Computed values

Compound & Case & Method & Remark & Number of unpaired spins in the 0 charge state (4f electrons not counted) & Number of unpaired spins in the -1 charge state (4f electrons not counted) \\
\hline
bulk Janus 2H-MoSeS & Mo-site Ho & r2SCAN+rVV10 with HSE06 band edges & further charges may be stable & 1 & 0.00 \\